DFT (r2SCAN) gives YCo2Si2 [I4/mmm] a temperature coefficient of resistance (TCR) at 300 K of 0.40 % per K, a specific electrical resistance at 77 K of 1.2 μΩ-cm, an electrical resistivity ρ at 300 K of a 8 nm wire oriented along the most favourable of the three axes of 17 μΩ-cm, a current-weighted carrier mean free path ℓ (300 K) of 13 nm, a transport relaxation time τ_tr (Drude model, 300 K) of 24 fs and an electronic thermal conductivity LσT at 300 K (Wiedemann–Franz) of 60 W m⁻¹ K⁻¹. DFT (r2SCAN) predicts that MnP-type molybdenum monoarsenide has a temperature coefficient of resistance (TCR) at 300 K of 0.37 % per K, a specific electrical resistance at 77 K of 8.4 μΩ-cm, an electrical resistivity ρ at 300 K of a 8 nm wire oriented along the most favourable of the three axes of 63 μΩ-cm, a current-weighted carrier mean free path ℓ (300 K) of 3.7 nm, a transport relaxation time τ_tr (Drude model, 300 K) of 9.3 fs and an electronic thermal conductivity LσT at 300 K (Wiedemann–Franz) of 13 W m⁻¹ K⁻¹.